cubic Al<sub>5</sub>CuSe<sub>8</sub> (F-43m, no. 216) / r²SCAN+rVV10 / unit-cell volume 1160 Å³ / number of atoms in the cell 56 / volume per atom 20.72 Å³
Ga3Al2As3P2 (Cm) / PET-OMAD-S (machine-learned potential) / volume of the conventional unit cell 434.4 Å³ / number of formula units Z 2 / volume per atom 21.72 Å³